According to PBEsol0+SOC, Y3GaAlN5 (R3m) has a cell volume (hexagonal axes) of 444.9 Å³ and a number of atoms in the cell of 30.